Calculated properties

formula & symmetry & method & result \\
\hline
CaCu3Ge4O12 & #204 & r2SCAN & shear modulus μ 140 GPa; modulus of elasticity 350 GPa; ν 0.25; mass per unit volume 6.30 g/cm³; inverse volume compressibility 235 GPa; A^U 0.01 \\
SrCuGe & I41md & r2SCAN & average Sr Bader charge 1.38 e; average Cu Bader charge -0.42 e; average Ge Bader charge -0.96 e \\